{"compound": "Ti3Zn3C", "space_group": "Fd-3m", "method": "r2SCAN meta-GGA", "Ti root mean square displacement (1D RMSD) at 298 K [Å]": 0.067, "Zn root mean square displacement (1D RMSD) at 298 K [Å]": 0.076, "C root mean square displacement (1D RMSD) at 298 K [Å]": 0.068}
{"compound": "Tl6SeI4", "space_group": "P4/mnc", "method": "r2SCAN+rVV10", "Tl root mean square displacement (1D RMSD) at 298 K [Å]": 0.180, "Se root mean square displacement (1D RMSD) at 298 K [Å]": 0.138, "I root mean square displacement (1D RMSD) at 298 K [Å]": 0.176}
{"compound": "ordered BaAs0.5P0.5", "space_group": "Cm", "method": "r2SCAN+rVV10", "Ba root mean square displacement (1D RMSD) at 298 K [Å]": 0.112, "As root mean square displacement (1D RMSD) at 298 K [Å]": 0.112, "P root mean square displacement (1D RMSD) at 298 K [Å]": 0.116}
{"compound": "Ca2Hf3O8", "space_group": "C2/m", "method": "r2SCAN meta-GGA", "Ca root mean square displacement (1D RMSD) at 298 K [Å]": 0.081, "Hf root mean square displacement (1D RMSD) at 298 K [Å]": 0.067, "O root mean square displacement (1D RMSD) at 298 K [Å]": 0.080}
{"compound": "Cs2TlFeF6", "space_group": "Fm-3m", "method": "r2SCAN+U", "Cs root mean square displacement (1D RMSD) at 298 K [Å]": 0.154, "Tl root mean square displacement (1D RMSD) at 298 K [Å]": 0.122, "Fe root mean square displacement (1D RMSD) at 298 K [Å]": 0.102, "F root mean square displacement (1D RMSD) at 298 K [Å]": 0.230}
{"compound": "TiSn7O16", "space_group": "Immm", "method": "r2SCAN meta-GGA", "Ti root mean square displacement (1D RMSD) at 298 K [Å]": 0.065, "Sn root mean square displacement (1D RMSD) at 298 K [Å]": 0.055, "O root mean square displacement (1D RMSD) at 298 K [Å]": 0.073}
{"compound": "BaMnB2O5", "space_group": "P21/c", "method": "r2SCAN+U", "Ba root mean square displacement (1D RMSD) at 298 K [Å]": 0.089, "Mn root mean square displacement (1D RMSD) at 298 K [Å]": 0.087, "B root mean square displacement (1D RMSD) at 298 K [Å]": 0.087, "O root mean square displacement (1D RMSD) at 298 K [Å]": 0.101}
{"compound": "CaZnGe2O6", "space_group": "C2/c", "method": "r2SCAN meta-GGA", "Ca root mean square displacement (1D RMSD) at 298 K [Å]": 0.088, "Zn root mean square displacement (1D RMSD) at 298 K [Å]": 0.091, "Ge root mean square displacement (1D RMSD) at 298 K [Å]": 0.074, "O root mean square displacement (1D RMSD) at 298 K [Å]": 0.097}
{"compound": "CaMg2BiAs", "space_group": "P3m1", "method": "r2SCAN+rVV10", "Ca root mean square displacement (1D RMSD) at 298 K [Å]": 0.110, "Mg root mean square displacement (1D RMSD) at 298 K [Å]": 0.108, "Bi root mean square displacement (1D RMSD) at 298 K [Å]": 0.099, "As root mean square displacement (1D RMSD) at 298 K [Å]": 0.093}
{"compound": "La3AsO3", "space_group": "C2/m", "method": "r2SCAN meta-GGA", "La root mean square displacement (1D RMSD) at 298 K [Å]": 0.086, "As root mean square displacement (1D RMSD) at 298 K [Å]": 0.099, "O root mean square displacement (1D RMSD) at 298 K [Å]": 0.096}
{"compound": "Zr2NiRuBi2", "space_group": "I-42d", "method": "r2SCAN meta-GGA", "Zr root mean square displacement (1D RMSD) at 298 K [Å]": 0.069, "Ni root mean square displacement (1D RMSD) at 298 K [Å]": 0.075, "Ru root mean square displacement (1D RMSD) at 298 K [Å]": 0.065, "Bi root mean square displacement (1D RMSD) at 298 K [Å]": 0.068}
{"compound": "Ce2Ac2O7", "space_group": "Fd-3m", "method": "r2SCAN meta-GGA", "Ce root mean square displacement (1D RMSD) at 298 K [Å]": 0.063, "Ac root mean square displacement (1D RMSD) at 298 K [Å]": 0.074, "O root mean square displacement (1D RMSD) at 298 K [Å]": 0.092}
{"compound": "delafossite EuCuO2", "method": "r2SCAN meta-GGA", "Eu root mean square displacement (1D RMSD) at 298 K [Å]": 0.086, "Cu root mean square displacement (1D RMSD) at 298 K [Å]": 0.120, "O root mean square displacement (1D RMSD) at 298 K [Å]": 0.095}
{"compound": "CN", "space_group": "Pnnm", "method": "r2SCAN meta-GGA", "C root mean square displacement (1D RMSD) at 298 K [Å]": 0.045, "N root mean square displacement (1D RMSD) at 298 K [Å]": 0.048}
{"compound": "LaTeF", "space_group": "P63/mmc", "method": "r2SCAN meta-GGA", "La root mean square displacement (1D RMSD) at 298 K [Å]": 0.083, "Te root mean square displacement (1D RMSD) at 298 K [Å]": 0.091, "F root mean square displacement (1D RMSD) at 298 K [Å]": 0.101}
{"compound": "CrV2MoO6", "space_group": "R3", "method": "r2SCAN+U", "Cr root mean square displacement (1D RMSD) at 298 K [Å]": 0.056, "V root mean square displacement (1D RMSD) at 298 K [Å]": 0.059, "Mo root mean square displacement (1D RMSD) at 298 K [Å]": 0.055, "O root mean square displacement (1D RMSD) at 298 K [Å]": 0.069}
{"compound": "Mn3In2Cl8", "space_group": "C2/m", "method": "r2SCAN+U+rVV10", "Mn root mean square displacement (1D RMSD) at 298 K [Å]": 0.154, "In root mean square displacement (1D RMSD) at 298 K [Å]": 0.201, "Cl root mean square displacement (1D RMSD) at 298 K [Å]": 0.168}
{"compound": "Sr2LuNbO6 double perovskite", "method": "r2SCAN meta-GGA", "Sr root mean square displacement (1D RMSD) at 298 K [Å]": 0.087, "Lu root mean square displacement (1D RMSD) at 298 K [Å]": 0.061, "Nb root mean square displacement (1D RMSD) at 298 K [Å]": 0.057, "O root mean square displacement (1D RMSD) at 298 K [Å]": 0.090}
{"compound": "Ba2AuSe", "space_group": "Pmmn", "method": "r2SCAN+rVV10", "Ba root mean square displacement (1D RMSD) at 298 K [Å]": 0.120, "Au root mean square displacement (1D RMSD) at 298 K [Å]": 0.136, "Se root mean square displacement (1D RMSD) at 298 K [Å]": 0.119}
{"compound": "PtSeS", "space_group": "P21/m", "method": "r2SCAN+rVV10", "Pt root mean square displacement (1D RMSD) at 298 K [Å]": 0.078, "Se root mean square displacement (1D RMSD) at 298 K [Å]": 0.085, "S root mean square displacement (1D RMSD) at 298 K [Å]": 0.087}
{"compound": "NaH2PO4·2H2O", "space_group": "P212121", "method": "r2SCAN meta-GGA", "Na root mean square displacement (1D RMSD) at 298 K [Å]": 0.140, "H root mean square displacement (1D RMSD) at 298 K [Å]": 0.191, "P root mean square displacement (1D RMSD) at 298 K [Å]": 0.111, "O root mean square displacement (1D RMSD) at 298 K [Å]": 0.146}
{"compound": "sarcopside-type Ni3(PO4)2", "method": "r2SCAN+U", "Ni root mean square displacement (1D RMSD) at 298 K [Å]": 0.070, "P root mean square displacement (1D RMSD) at 298 K [Å]": 0.062, "O root mean square displacement (1D RMSD) at 298 K [Å]": 0.078}
{"compound": "AgRh(PO4)2", "space_group": "P-1", "method": "r2SCAN meta-GGA", "Ag root mean square displacement (1D RMSD) at 298 K [Å]": 0.097, "Rh root mean square displacement (1D RMSD) at 298 K [Å]": 0.062, "P root mean square displacement (1D RMSD) at 298 K [Å]": 0.069, "O root mean square displacement (1D RMSD) at 298 K [Å]": 0.095}
{"compound": "Ba2ZnSi2O7", "space_group": "C2/c", "method": "r2SCAN meta-GGA", "Ba root mean square displacement (1D RMSD) at 298 K [Å]": 0.088, "Zn root mean square displacement (1D RMSD) at 298 K [Å]": 0.085, "Si root mean square displacement (1D RMSD) at 298 K [Å]": 0.075, "O root mean square displacement (1D RMSD) at 298 K [Å]": 0.097}